First-principles data

MoRuNi2 in I-4m2 by AM05 => cell volume 98.27 Å³, number of atoms in the cell 8